Calculated properties

compound & space group & case & functional & remark & result \\
\hline
CaCrO$_{4}$(101) (I4$_{1}$/amd)/MoSe$_{2}$(0001) (P6$_{3}$/mmc) interface & - & - & r2SCAN+rVV10 & - & work of interfacial separation 0.333 J/m²; minimum interfacial distance 3.03 Å; interfacial dipole energy -0.191 eV \\
EuHgSn & P6$_{3}$mc, hexagonal & - & r2SCAN & - & relative change in magnetic moment per unit volumetric strain, (dM/M)/(dV/V) -0.01; bulk modulus (K) 45.4 GPa \\
Fr2BaSrF6 & Fm-3m & -2% biaxial strain in the (111) plane & PBEsol & doubtful: the cell may not be fully relaxed & lowest ω$_{opt}$(Γ) (< 0 if imaginary) -75.57 1/cm \\
K3ZnH5 & I4/mcm & - & r2SCAN+SOC & - & r2SCAN gap with SOC 4.17 eV \\
AgAlSiO$_{4}$ & I$\bar{4}$, tetragonal & - & HSE06 & - & calculated smallest direct gap 4.58 eV; calculated electronic band gap E$_{g}$ with SOC included 3.99 eV \\
ScZrAu$_{2}$Ga$_{2}$ & P$\bar{6}$m2, hexagonal & - & r2SCAN & - & intraband plasma frequency 3.15 eV; root mean square (RMS) electron velocity on the Fermi surface 3.13 ×10⁵ m/s; product of electrical resistivity ρ and carrier mean free path λ 18.6 ×10⁻¹⁶ Ω m²; minimum plasma frequency 2.79 eV; ω$_{p}$,max 3.76 eV; product of bulk resistivity and mean free path (ρ$_{0λ}$) along the optimal axis 12.1 ×10⁻¹⁶ Ω m² \\
ordered CaMgSi$_{1.5}$Ge$_{1.5}$ & Pm, monoclinic & - & r2SCAN+D3(BJ) & - & volume 23 Å3/atom \\
Cu2ZnSnTe3Se & Cm & holes & r2SCAN+SOC & The undoped crystal's own electrons and holes change the coefficient by 10 μV/K or more up to 10²⁰ per cm³ at 300 K, up to 10²⁰ at 600 K and up to 10²⁰ at 900 K, and the second set's often at heavier doping and lower temperature too. Those values, of which some even have their sign reversed, hang on the overlap, and on giving electrons and holes the same relaxation time. r2SCAN can close a real gap. HSE06 gives these bands a gap of 0.27 eV & peak relaxation-time-normalized power factor at 300 K 6.6 ×10¹⁰ W/(m K² s); peak relaxation-time-normalized power factor at 600 K 25 ×10¹⁰ W/(m K² s); peak relaxation-time-normalized power factor at 900 K 46 ×10¹⁰ W/(m K² s) \\
Fe2BiSbO8 & Immm & - & HSE06 & - & calculated VBM–CBM gap 2.1 eV \\
InGaSSe$_{2}$ & - & nanosheet, two monolayers stacked with a 180° twist, selenium above gallium & r2SCAN+D3(BJ) & - & lattice constant a 3.878 Å; mean nearest-neighbour distance 2.429 Å; vertical distance between the top and bottom atoms 15.73 Å; vertical separation of the two layer centers 9.472 Å \\
ordered In$_{0.8}$Al$_{0.2}$P$_{0.8}$As$_{0.2}$ & I$\bar{4}$m2, tetragonal & - & r2SCAN & - & calculated largest energy gap near the Fermi level 1.174 eV; calculated energy separation between the highest filled and lowest empty states 1.174 eV \\
RbGe$_{3}$As$_{3}$ & Pnma, orthorhombic & Ge vacancy, 4c site (0.41, 0.25, 0.74) & r2SCAN+rVV10 with HSE06 band edges & further charges may be stable & no. of unpaired electrons for defect charge +1 1; no. of unpaired electrons for defect charge 0 0.00; no. of unpaired electrons for defect charge -1 1; no. of unpaired electrons for defect charge -2 0.00 \\